rVV10 predicts that orthorhombic silver dicyanamide (AgC2N3) (Cmcm) (remark: doubtful: it relaxed to a cell whose proportions differ from the given one's by over 8%) has an electron effective mass of 0.42 m0.
HSE gives tetragonal AgAs2In3S2 (P-4m2) (at 1.5 GPa) a lowest optical phonon frequency at Γ (imaginary shown as negative) of 38.43 cm⁻¹.
GGA-PBEsol gives ZrVB4 (P6/mmm) (1 + 1 superlattice) a theoretical bandgap of 0.00 eV.
HSE gives orthorhombic GeMn3O4 (Pmn21) a theoretical bandgap of 2.59 eV.
r²SCAN predicts that triclinic O16Ti5V3 (P1) has an average distance from V to its 6 nearest neighbors of 1.940 Å.
r²SCAN gives hexagonal Ba3O9Pt2Zr (P63/mmc) (at 600 K) a lattice thermal conductivity κL of 1.9 W m⁻¹ K⁻¹, an isotopically pure lattice thermal conductivity of 1.9 W m⁻¹ K⁻¹, a lattice thermal conductivity κL for 100 nm grains of 1.7 W m⁻¹ K⁻¹, a lattice heat diffusivity of 0.69 mm²/s, an isochoric volumetric heat capacity of 2.72 MJ/(m³ K) and a heat-capacity-weighted phonon–phonon linewidth in per cent of frequency of 4.4.
r²SCAN+rVV10 predicts that rhombohedral BaTe8Ti4 (R-3m) (remark: metallic, and in good metals electrons carry most of the heat) has a K/μ of 1.74, a longitudinal speed of sound of 3.10 km s⁻¹, a sound velocity vT (shear mode) of 1.77 km s⁻¹, an average sound velocity of 1.96 km s⁻¹, a θD of 182 K and a κ_min of 0.36 W m⁻¹ K⁻¹.
r²SCAN gives triclinic Au8Ga2Zn (P-1) an electric field gradient Vzz at Zn of 5.61 ×10²¹ V/m², an asymmetry parameter η of the Zn EFG tensor of 0.35, a Zn quadrupolar coupling constant CQ (absolute value) of 16.5 MHz, a highest NQR transition frequency for Zn of 4.85 MHz, an electric field gradient Vzz at Ga of -2.70 ×10²¹ V/m² and an asymmetry parameter η of the Ga EFG tensor of 0.85.
r²SCAN+SOC predicts that hole transport in orthorhombic GaP3Sr3 (Cmce) (remark: The undoped crystal's own electrons and holes change the coefficient by 10 μV/K or more up to 10¹⁸ per cm³ at 900 K, and the second set's often at heavier doping and lower temperature too. Those values hang on the gap, and on giving electrons and holes the same relaxation time. r2SCAN usually makes a gap too narrow. HSE06 gives these bands a gap of 1.37 eV) has a maximum power factor per unit relaxation time (PF/τ) at room temperature of 7.7 ×10¹⁰ W/(m K² s), a maximum power factor per unit relaxation time (PF/τ) at 600 K of 20 ×10¹⁰ W/(m K² s) and a maximum power factor per unit relaxation time (PF/τ) at 900 K of 29 ×10¹⁰ W/(m K² s).
r²SCAN+rVV10 with HSE06 band edges predicts that CsCl-type VTc(110)/cuprite Cu2O(110) (remark: this method failed a lab check: a barrier's change between two metals on one substrate) has a ΦBn of 1.03 eV and a ΦBp of 0.92 eV.
r²SCAN+rVV10 gives Ru(0001) on LaAlO3(11−20) (rhombohedral perovskite structure) (remark: this method failed a lab check: a work of adhesion's change between two substrates) a work of separation W_sep of 1.47 J/m^2, a work of adhesion (lesser of the work of separation and twice the metal surface energy) of 1.47 J/m^2 and a Young's contact angle of 123 deg.
r²SCAN gives Cs2KReO4 (I-4) a volume of 22.2 Å³/atom.
r²SCAN gives hexagonal Nb3Si3V2 (P63/mcm) a Nb 4d contribution to N(EF) in states per eV per Nb atom of 1.22, a V 3d contribution to N(EF) in states per eV per V atom of 0.61 and a Si 3p contribution to N(EF) in states per eV per Si atom of 0.087.
HSE predicts that C migration by the interstitial mechanism in InP (zinc-blende, charge 0, unpaired electrons: 2) (remark: If the spin changes on the way, to 0 unpaired electrons, the barrier in r2SCAN could be as low as 1.05 eV; If the spin changes on the way, to 0 unpaired electrons, the barrier in HSE06 could be as low as 1.12 eV) has a 3D migration barrier of 1.32 eV.
r²SCAN+SOC predicts that Mn2RhCu (Pmm2) has a Rh orbital moment for magnetization along the a axis of -0.007 μ_B, a Cu orbital moment for magnetization along the a axis of 0.005 μ_B, a Rh orbital magnetic moment (spin quantization axis along b) of 0.007 μ_B and a Cu orbital magnetic moment (spin quantization axis along b) of 0.005 μ_B.
r²SCAN shifted to the HSE06 gap+SOC gives monoclinic Na2ScTe4Y (P2/m) a RI (long-wavelength limit) of 2.70, a high-frequency dielectric constant of 7.29, an index of refraction n for 589 nm light of 3.30, a double refraction at long wavelengths of 0.230, an optical birefringence at 589 nm of 0.676 and a threshold energy for direct absorption of 1 per micrometer of 1.97 eV.
HSE predicts that monoclinic O4Y2 (C2/m) has a theoretical bandgap of 5.74 eV.
r²SCAN+U gives Sr2La3CoFe4O15 (R3m) (remark: has imaginary modes) a wavenumber of the most imaginary phonon mode of -149 cm⁻¹.
r²SCAN+rVV10 gives a tetragonal CoSn2(101)/A15 Nb3Au(110) stack a work of separation W_sep of 3.28 J/m^2, a shortest interfacial contact distance of 2.49 Å and a work function difference (CoSn2 minus Nb3Au) of 0.27 eV.
r²SCAN+rVV10 predicts that orthorhombic Ag2InSe4Sn (Pmn21) has an electric field gradient Vzz at Sn of 2.20 ×10²¹ V/m² and an asymmetry parameter η of the Sn EFG tensor of 0.04.
r²SCAN+rVV10 gives monoclinic Cl5NSi2 (P21/c) a C11 of 13.6 GPa, a C12 of 6.5 GPa, a C13 of 6.0 GPa, a C22 of 15.7 GPa, a C23 of 2.1 GPa and a C33 of 23.2 GPa.
r²SCAN predicts that tetragonal GaY2Zn7 (P-4m2) has an ε′(633 nm) of -2.5 and an optical dielectric constant (imaginary part, 633 nm) of 11.
r²SCAN with the coupling to phonons predicts that orthorhombic S3Sc4 (Cmmm) has a γ (r2SCAN, with SOC correction if any) of 11.30 mJ/(mol K²).
r²SCAN predicts that trigonal Ge2La6MnS14 (P3) (at 600 K) has a cubic anharmonic force as a percentage of the harmonic force at classical thermal displacements of 24, a percent of heat-carrying phonon scattering due to four-phonon processes of 8 and a 100 × κC/(κP + κC) of 26.
rev-vdW-DF2 gives a Rb dopant on a Ba site (Rb_Ba) (12-fold site) in trigonal Ba3O9SrTa2 (P-3m1) (11.1% Rb) a net magnetic moment of the simulation cell (spin only) of 0.999 μ_B and a largest atomic spin magnetic moment of 0.092 μ_B.
r²SCAN+rVV10 gives triclinic CsKOSe2Si (P-1) an electron effective mass of 0.37 m0.
r²SCAN+rVV10 predicts that monoclinic Ag2CdS2Se2Sn (C2) has an E above hull of 20 meV/atom, an E_coh of 3.24 eV per atom, a ρ of 5.40 g/cc and a spin-orbit-corrected formation energy per atom of -0.404 eV per atom.
r²SCAN+rVV10 predicts that monoclinic Cl6CuNp (C2/m) has a formation energy of -1.64 eV per atom.
r²SCAN predicts that monoclinic F7LaRh (P21/c) has a linear pressure coefficient of Eg of -19.9 meV/GPa, a theoretical band-gap deformation potential dE_g/d ln V of 0.70 eV, a theoretical derivative of the smallest direct gap with respect to ln V of 0.72 eV, a d ln μ/d ln V of the magnetic moment μ of 0.04 and a hydrostatic bulk modulus of 35.2 GPa.
r²SCAN gives Rh2SnBi (P21/c) an average partial charge on rhodium by Bader partitioning of -0.56 e, an average partial charge on tin by Bader partitioning of 0.66 e and an average partial charge on bismuth by Bader partitioning of 0.45 e.
r²SCAN+rVV10 predicts that monoclinic Ba3Cl2Ir (C2/m) has a mean ε2 over 800–2500 nm (interband only, no Drude term) of 2.6.
r²SCAN gives PtGa2Al (Cmcm) a number of 3p electrons per aluminum atom in filled states of 1.8 and an aluminum 3p band centre (filled states only, Fermi level at zero) of -4.67 eV.